Calculated properties

LDA run on NbRuRhPt in Pmmm, on the lattice of MoRuRhPt finished: DOS within ~0.2 eV of EF = 0.526 states/eV per atom, ⟨vF⟩ = 5.337 10⁵ m/s
MS1 run on GaZnTiTa in I-4m2, keeping the ZrTiZnGa lattice finished: DOS within ~0.2 eV of EF = 0.618 states/eV per atom, ⟨vF⟩ = 4.168 10⁵ m/s
PBEsol run on Al2Cr3B2 in Cmmm (remark: not the ground state) finished: DOS within ~0.2 eV of EF = 0.666 states/eV per atom, spin polarization near the Fermi level = -13.12 %, highest spin magnetic moment among all atomic sites = 2.069 μB
LDA run on Hf5Si in R32 finished: DOS within ~0.2 eV of EF = 0.715 states/eV per atom
r2SCAN run on Ir3Zn4 in R-3m finished: DOS within ~0.2 eV of EF = 0.596 states/eV per atom
r2SCAN run on IrCo3Ni3 in R3m finished: DOS within ~0.2 eV of EF = 1.046 states/eV per atom, spin polarization near the Fermi level = -66.98 %, highest spin magnetic moment among all atomic sites = 2.025 μB
LDA run on GaAg5Ca in I-4m2 finished: DOS within ~0.2 eV of EF = 0.357 states/eV per atom
PBEsol run on Pd2YLa in Fm-3m finished: DOS within ~0.2 eV of EF = 0.745 states/eV per atom, ⟨vF⟩ = 5.348 10⁵ m/s, polycrystalline shear modulus in the Voigt-Reuss-Hill approximation = 22.40 GPa, Hill Young's modulus EH = 61.90 GPa, elastic constant C11 = 124.6 GPa, elastic constant C12 = 68.78 GPa
r2SCAN run on Ta3Tl in P4/mmm, at 3 GPa finished: DOS within ~0.2 eV of EF = 0.493 states/eV per atom, ⟨vF⟩ = 4.184 10⁵ m/s
HSE06 run on NiMo2W in R-3m, keeping the NbMo2Ni lattice finished: DOS within ~0.2 eV of EF = 0.673 states/eV per atom, ⟨vF⟩ = 5.335 10⁵ m/s
LDA run on CuNi4Y in F-43m finished: DOS within ~0.2 eV of EF = 1.031 states/eV per atom
r2SCAN run on In in Cmcm (remark: doubtful: the k-mesh, or the interpolation on it, may be too coarse) finished: DOS within ~0.2 eV of EF = 0.460 states/eV per atom
r2SCAN+rVV10 run on FeSi2 in Fm-3m, +0.5% biaxial strain parallel to (111) finished: DOS within ~0.2 eV of EF = 0.842 states/eV per atom, ⟨vF⟩ = 4.241 10⁵ m/s, strain energy = 0.435 meV atom⁻¹, direction-averaged in-plane stress σip (positive for tension) = 1.130 GPa
HSEsol+SOC run on Ir2CaBaGe6 in Amm2 finished: DOS within ~0.2 eV of EF = 0.306 states/eV per atom
HSE06 run on Pd2LaCaAs2 in P-3m1 finished: DOS within ~0.2 eV of EF = 0.211 states/eV per atom
rSCAN run on WAlO4 in Cmmm, +1.2% biaxial strain in the (010) plane finished: DOS within ~0.2 eV of EF = 0.166 states/eV per atom, strain energy = 5.150 meV atom⁻¹, direction-averaged in-plane stress σip (positive for tension) = 7.196 GPa
PBEsol run on W2NiAl3 in R-3m, -4.5% uniaxial strain along [0001], other dimensions held finished: DOS within ~0.2 eV of EF = 0.384 states/eV per atom, strain energy = 44.79 meV atom⁻¹, σ_uniaxial (tensile > 0) = -24.84 GPa
HSE06 run on CoWGe in P-62m, (10-10) surface, 5.2 Å slab finished: DOS within ~0.2 eV of EF = 0.394 states/eV per atom, spin polarization near the Fermi level = 11.83 %, highest spin magnetic moment among all atomic sites = 1.997 μB
PBEsol run on MoTe2, isolated sheet, biaxially strained in plane by +3.2% finished: DOS within ~0.2 eV of EF = 0.267 states/eV per atom, strain energy = 26.29 meV atom⁻¹, mean in-plane 2D stress (positive = tensile) = 3.477 N/m
BEEF-vdW run on Ti4MgO8 in F-43m, (001) surface, 8.4 Å slab finished: DOS within ~0.2 eV of EF = 0.477 states/eV per atom
HSE06 run on Al3Ru2 in I4/mmm, [100], [001] shear strain component = +1.12% finished: DOS within ~0.2 eV of EF = 0.182 states/eV per atom, strain energy = 0.590 meV atom⁻¹, shearing stress (τ) = 1.295 GPa
r2SCAN run on WTi in P21/m finished: DOS within ~0.2 eV of EF = 1.086 states/eV per atom, ⟨vF⟩ = 3.371 10⁵ m/s, direction-averaged Drude plasma frequency = 5.297 eV, (ρλ)_avg over directions = 7.790 10⁻¹⁶ Ω m²
HSE06 run on Rh2V5Ta in P-4m2 (remark: doubtful: the average over energy may be far from the value at the Fermi level itself, and can even change the other way) finished: DOS within ~0.2 eV of EF = 0.298 states/eV per atom
rev-vdW-DF2 run on Lu2AsTe in P63/mmc, keeping the Sc2AsTe lattice finished: DOS within ~0.2 eV of EF = 0.386 states/eV per atom
AM05 run on AlGaNAs in P3m1 finished: DOS within ~0.2 eV of EF = 0.071 states/eV per atom
HSE12 run on CoZr3Ge2 in Pnma, (001) surface, 5.2 Å slab finished: DOS within ~0.2 eV of EF = 0.435 states/eV per atom
HSE06 run on Ru8Mo in I4/mmm finished: DOS within ~0.2 eV of EF = 0.845 states/eV per atom
MS0 run on InFe2Ti in P4/mmm (remark: doubtful) finished: DOS within ~0.2 eV of EF = 0.506 states/eV per atom, ⟨vF⟩ = 4.158 10⁵ m/s, spin polarization near the Fermi level = 9.64 %, highest spin magnetic moment among all atomic sites = 2.333 μB
rev-vdW-DF2 run on EuGe2P2 in R-3m finished: DOS within ~0.2 eV of EF = 0.905 states/eV per atom, spin polarization near the Fermi level = 93.75 %, highest spin magnetic moment among all atomic sites = 6.566 μB
HSE06 run on Pt4In3Sn in I4/mmm finished: DOS within ~0.2 eV of EF = 0.249 states/eV per atom
LAK run on CrB2 in R-3m finished: DOS within ~0.2 eV of EF = 0.347 states/eV per atom
PBEsol run on Co8Cr in I4/mmm, +2.4% uniaxial strain parallel to [100] (remark: doubtful) finished: DOS within ~0.2 eV of EF = 1.251 states/eV per atom, spin polarization near the Fermi level = -57.89 %, highest spin magnetic moment among all atomic sites = 1.649 μB, strain energy = 5.634 meV atom⁻¹, σ_uniaxial (tensile > 0) = 7.020 GPa